First-principles data

cubic MnPd7 in Fm-3m by r²SCAN -> energy above hull (E_hull) 0.0 meV/atom, cohesive energy Ec 4.19 eV per atom, DOS at the Fermi level 1.10 per eV per atom, bare electronic specific heat coefficient γ 20.64 mJ/(mol K²), crystallographic density Dx 11.13 g/cm3
HfZr3Mo2Si4 in Immm by PBEsol+DMFT -> Sommerfeld coefficient γ 7.43 mJ/(mol K²)
CsCl-type FeSi, ε_[001] = -1.5%, uniaxial by PBEsol+DMFT -> Sommerfeld coefficient γ 1.636 mJ/(mol K²); vs observed: FeSi (cubic, P213): Sommerfeld coefficient = 5.1 mJ/(mol K²) (linear term below 0.1 K, from defect-induced carriers)
half-Heusler LuNiSb by r²SCAN -> vibrational entropy at 50 K 10.5 J/(mol K), vibrational entropy at 100 K 37.5 J/(mol K), vibrational entropy at 200 K 80.1 J/(mol K), vibrational entropy at 298 K 108.0 J/(mol K), vibrational entropy at 600 K 159.0 J/(mol K), vibrational entropy at 1000 K 197.1 J/(mol K)
Ni6AuZnN2 in Fm-3m by r²SCAN -> energy above hull (E_hull) 4 meV/atom, cohesive energy Ec 4.34 eV per atom, DOS at the Fermi level 0.82 per eV per atom, bare electronic specific heat coefficient γ 19.3 mJ/(mol K²), crystallographic density Dx 10 g/cm3, spin-orbit-corrected formation energy per atom -0.108 eV per atom
cubic OsSe2 in Pa-3 by r²SCAN -> energy above hull (E_hull) 0.0 meV/atom, cohesive energy Ec 4.66 eV per atom, DOS at the Fermi level 0.017 per eV per atom, bare electronic specific heat coefficient γ 0.12 mJ/(mol K²), crystallographic density Dx 10.84 g/cm3, spin-orbit-corrected formation energy per atom -0.256 eV per atom; vs observed: cohesive energy = 4.42 eV per atom (heats of formation), formation enthalpy = -120.1 kJ/mol (298.15 K)
cubic Hf2PdAu in Fm-3m by PBEsol+DMFT -> Sommerfeld coefficient γ 9.632 mJ/(mol K²)
Y4Rh3Cu in P4/mmm by r²SCAN -> energy above hull (E_hull) 21 meV/atom, cohesive energy Ec 5.30 eV per atom, DOS at the Fermi level 0.59 per eV per atom, bare electronic specific heat coefficient γ 11.20 mJ/(mol K²), crystallographic density Dx 7.50 g/cm3